Computed values

Crystal, Space group, Method, Result
In2Al3PAs4, Cm, MACE-MPA-0 (machine-learned potential), unit cell volume 500.2 Å³; number of formula units Z 2
BaPaNbO6, P-31c, r2SCAN meta-GGA, unit cell volume (18 atoms) 308.5 Å³
HfPbSi2O8, Pmmm, DFT (PBE), unit cell volume (Z = 1) 132.3 Å³
ReBr2Cl3, P-1, r2SCAN+rVV10, unit cell volume 310.7 Å³; number of formula units Z 2; volume per atom 25.89 Å³
AlB2-type ZrB2, P6/mmm, HSE06 hybrid DFT, unit cell volume (3 atoms) 30.46 Å³
Rb2Al2Si3O10, Fdd2, r2SCAN meta-GGA, unit cell volume (136 atoms) 2094 Å³; volume per atom 15.40 Å³
PtPdTe4, P21/c, DFT (PBEsol), unit cell volume (Z = 2) 287.7 Å³
GaB5N3P3, P-6m2, rev-vdW-DF2, unit cell volume 158.8 Å³; number of formula units Z 1
MnFeCo3, I4mm, r2SCAN meta-GGA, unit cell volume (Z = 2) 115.6 Å³
PuICl6, C2/m, r2SCAN+rVV10, unit cell volume (Z = 4) 1145 Å³
Cs2CuO2, P6/mmm, r2SCAN+U+rVV10, unit cell volume 454.5 Å³; number of formula units Z 3
CsPN2, Fd-3m, vdW-DF-cx, unit cell volume (Z = 8) 451.1 Å³
Cs2RbVF6, R-3m, r2SCAN+U, "unit cell volume (hexagonal axes, 30 atoms) 590.1 Å³"
TlLaCdSe3, Cmcm, r2SCAN+rVV10, unit cell volume (24 atoms) 713.0 Å³
K3AuBr2, Immm, r2SCAN meta-GGA, unit cell volume (12 atoms) 438.0 Å³; volume per atom 36.50 Å³
MnFe2CoPd2, P2/m, DFT (PBE), unit cell volume (6 atoms) 80.83 Å³
Ba2Pd7In12, P-6, r2SCAN meta-GGA, unit cell volume 465.8 Å³; number of atoms in the cell 21
InGaAs2, P3m1, DFT (PBEsol), unit cell volume 101.8 Å³; number of atoms in the cell 4
AgAlO2, P63/mmc, MS2, unit cell volume 88.29 Å³; number of atoms in the cell 8
DyThN2, R-3m, r2SCAN meta-GGA, unit cell volume (hexagonal axes) 191.9 Å³; number of formula units Z 3
chalcopyrite AgInSe2, I-42d, SevenNet-l3i5 (machine-learned potential), unit cell volume (Z = 4) 464.7 Å³
ZnGeN2, P3m1, PET-MAD-S 1.6+D3(BJ) (machine-learned potential), unit cell volume (Z = 1) 45.59 Å³; volume per atom 11.40 Å³
W2Ni6Mg3Zn, I4mm, MACE-MPA-0 (machine-learned potential), unit cell volume 323.4 Å³; number of formula units Z 2; volume per atom 13.48 Å³
Tl2MnSnBr6, R-3, DFT (PBEsol), unit cell volume (hexagonal axes) 955.1 Å³; number of atoms in the cell 30
tetragonal NaNbO3, P4/mbm, MACE-MPA-0 (machine-learned potential), unit cell volume 124.7 Å³; number of formula units Z 2; volume per atom 12.47 Å³
K3LiPu2O6, C2/m, r2SCAN meta-GGA, unit cell volume 381.6 Å³; number of formula units Z 2; volume per atom 15.90 Å³
La4Ti2VO12, P-1, PBE+U, unit cell volume (19 atoms) 238.1 Å³
Hg3IBr5, Cc, r2SCAN+rVV10, unit cell volume (Z = 4) 1170 Å³
B8 MgTe, -, HSE06 hybrid DFT, unit cell volume (4 atoms) 104.3 Å³
Ga4AlBN6, P3m1, PET-OMat-S (machine-learned potential), unit cell volume 127.6 Å³; number of formula units Z 1
Sc2(SO4)3, R-3c, r2SCAN meta-GGA, unit cell volume (hexagonal axes) 1515 Å³; number of formula units Z 6
PtAg, Pm-3m, PET-MAD-S 1.6 (machine-learned potential), unit cell volume 32.75 Å³; number of formula units Z 1; volume per atom 16.38 Å³